Computed values

## CoRh$_{3}$Ir$_{4}$ (C2/m)
r²SCAN results
DOS at the Fermi level (SOC included): 0.99 per eV per atom
cohesive energy with SOC: 5.76 eV per atom

## Mo$_{6}$SbS$_{8}$ (R$\bar{3}$)
r²SCAN results
DOS at the Fermi level (SOC included): 0.45 per eV per atom